| compound | symmetry | theory | result |
|---|---|---|---|
| cubic ruthenium monosilicide | F-43m, cubic | r2SCAN+rVV10 | unit cell volume 146.2 Å³; number of atoms in the cell 8 |
| tetragonal BaRh2Sb2 (barium rhodium antimonide) | I4/mmm, tetragonal | PET-OMat-S (machine-learned potential) | unit cell volume (10 atoms) 254.7 Å³ |
| hexagonal Ba2Ge5Si3O18 | P-6, hexagonal | r2SCAN | unit-cell volume (28 atoms) 378.6 Å³ |
| CaBiZnVO6 | Pnma | r2SCAN | conventional cell volume (40 atoms) 570.4 Å³; volume per atom 14.26 Å³ |